Simulation summary

Cd3ZnSe4 (space group P-43m), interstitial Se, in the growth that favours it most by r2SCAN+rVV10 with HSE06 band edges → E_f(q = +3, E_F = E_VBM) 1.99 eV, E_f(q = +2, E_F = E_VBM) 1.39 eV, E_f(q = +1, E_F = E_VBM) 1.19 eV, E_f(q = 0, E_F = E_VBM) 1.54 eV, E_f(q = -1, E_F = E_VBM) 3.82 eV, E_f(q = -2, E_F = E_VBM) 5.46 eV
Sr₂MgBiSb (space group Cmc2₁), hydrogen at an interstitial site, in the growth that favours it most by r2SCAN+rVV10 with HSE06 band edges → E_f(q = +1, E_F = E_VBM) 1.09 eV, E_f(q = -1, E_F = E_VBM) 1.74 eV
Bi₁₄O₁₆(SeO₄)₅ (space group C2), oxygen vacancy, site 4c at 0.23 0.22 0.31, in equilibrium with the phases into which the crystal would decompose by r2SCAN with HSE06 band edges (remark: further charges may be stable) → E_f(q = +2, E_F = E_VBM) -1.93 eV, E_f(q = +1, E_F = E_VBM) 0.58 eV, E_f(q = 0, E_F = E_VBM) 3.37 eV
Ca4LaO(BO3)3 (space group Cm), O vacancy, site 2a at 0.17 0 0.08, in the growth that favours it most by r2SCAN with HSE06 band edges → E_f(q = -4, E_F = E_VBM) 26.74 eV
K₂UO₄ (potassium monouranate) (space group I4/mmm), strontium-on-potassium substitution, in the growth that favours it most by r2SCAN with HSE06 band edges → E_f(q = +1, E_F = E_VBM) -2.43 eV, E_f(q = 0, E_F = E_VBM) 0.36 eV
HgBeSe2 (space group I-42d), N on Se's site, in the growth that favours it most by r2SCAN with HSE06 band edges (remark: further charges may be stable) → E_f(q = +1, E_F = E_VBM) 2.99 eV, E_f(q = -1, E_F = E_VBM) 3.38 eV
SbAsTeSe2 (space group R3m), Sn on As's site, in the growth that favours it most by r2SCAN+rVV10 with HSE06 band edges → E_f(q = -1, E_F = E_VBM) 0.62 eV
rock-salt lead monoselenide (space group Fm-3m), bromine-on-selenium substitution, in the growth that favours it most by r2SCAN+rVV10 with HSE06 band edges (remark: further charges may be stable) → E_f(q = +1, E_F = E_VBM) -0.44 eV, E_f(q = 0, E_F = E_VBM) 0.28 eV